Calculated properties

1. GaFe4 (space group #87): DFT (r2SCAN) (remark: elastically unstable) stiffness coefficient c11 195 GPa, stiffness coefficient c12 152 GPa, stiffness coefficient c13 117 GPa, stiffness coefficient c33 215 GPa, stiffness coefficient c44 67.9 GPa, stiffness coefficient c66 78.9 GPa
2. Pd5Mn4 (space group #139), on the lattice of Mn4Co5: hybrid DFT (HSE06) electronic DOS in a window of about ±0.2 eV centered on the Fermi energy 0.616 states/eV per atom
3. AlFe4W (space group #216): DFT (r2SCAN) calculated SOC-corrected band gap 0.00 eV
4. Tc2As3 (space group P-1): DFT (r2SCAN) interband imaginary permittivity ε″ at 3 eV 19, interband imaginary permittivity ε″ at 5 eV 17
5. LaCa3P2N (space group #71): DFT (r2SCAN) shear modulus of elasticity 41.7 GPa, Young's modulus E 103 GPa, Poisson's ratio σ 0.24, mass per unit volume 3.32 g/cm3, K 66.4 GPa, elastic anisotropy index Aᵁ 0.27
6. NiCoPdPt3Si6 (space group #6): DFT (PBEsol) electronic DOS in a window of about ±0.4 eV centered on the Fermi energy 0.169 states/eV per atom
7. Cs2Ga3As5O18 (space group #15): DFT (r2SCAN) density of states effective mass for electrons 0.47 mₑ, conduction-band effective DOS at room temperature 8.2e+18 cm⁻³, energy distance from the lowest conduction band to the next 0.98 eV, m_h* 15 mₑ, valence band DOS mass 12 mₑ, effective DOS N_v (T = 300 K) 1e+21 cm⁻³
8. CuBS2 (space group #161): r²SCAN+rVV10 volume per atom 17 Å³/atom
9. Au2PdSr (space group #166): DFT (r2SCAN) intensity reflection coefficient at 450 nm 52 %, intensity reflection coefficient at 550 nm 52 %, intensity reflection coefficient at 633 nm 56 %, intensity reflection coefficient at 650 nm 57 %
10. InZnAsSe (space group #160): MACE-MPA-0 (machine-learned potential) min. optical phonon freq. at Γ (imag. as negative) 43.58 cm^-1
11. chalcopyrite AlCuTe2: DFT (PBEsol) volume per atom 27 Å³/atom
12. Pt3PdHf4Ge4 (space group #215): LDA (VWN) calculated VBM–CBM gap 0.9 eV
13. CsPbYI6 (space group P312): r²SCAN+rVV10 volume per atom 50 Å³/atom
14. IrCo4Fe (space group #123): DFT (r2SCAN) Fe atomic magnetic moment μ(Fe) 3.03 μB, Ir atomic magnetic moment μ(Ir) 0.89 μB
15. WReS2Te2 (space group P-3m1): r²SCAN+D3(BJ) volume per atom 21 Å³/atom
16. GaPd2La2 (space group #127): DFT (r2SCAN) B_0 74 GPa
17. orthorhombic Mo3Sc2O12: DFT (r2SCAN) average electron effective mass 1.60 mₑ
18. CeNi2As2 (space group P4/nmm), (100) surface, 4.2 Å film: DFT (r2SCAN) γ_surf 0.9 J/m²
19. AlSiTe (space group #166): HSE06 + spin-orbit coupling Seebeck tensor component S_aa at 900 K without doping -370 μV K⁻¹, undoped c-axis Seebeck coefficient at 900 K 573 μV K⁻¹
20. Ca4AlN (space group Cmcm): r²SCAN+rVV10 Ca–N nearest-neighbor distance 2.30 Å, Ca–Al nearest-neighbor distance 3.29 Å
21. NiTeO3 (space group #62): r²SCAN+U+rVV10 shear modulus of elasticity 70 GPa, Young's modulus E 177 GPa
22. BaSiO3 (space group #166): DFT (r2SCAN) formation energy relative to the convex hull 256 meV per atom, crystal binding energy relative to isolated atoms 6.03 eV per atom, mass per unit volume 5.98 g/cm3; vs expt.: BaSiO3 (monoclinic): density 4.4 g/cm³
23. CaGeS2 (space group #26): DFT (r2SCAN) largest linear electro-optic coefficient 7.66 pm/V, maximum electro-optic figure of merit n³r 170 pm/V, largest electro-optic n³r normalised to the permittivity along the field 6.34 pm/V
24. CaCuP2O7 (space group P21/c): DFT (r2SCAN) ∂E_g/∂p -0.8 meV/GPa, calculated hydrostatic deformation potential of the gap (dE_g/dlnV) 0.06 eV, calculated volume deformation potential of the minimum direct band gap -0.07 eV, slope of ln(magnetic moment) vs. ln(volume) 0.01, K 72.2 GPa